DFT results

Compound; Space group; Method; Formation energy [eV/atom]
Li2NaSb; Fm-3m; RPA@r²SCAN; -0.71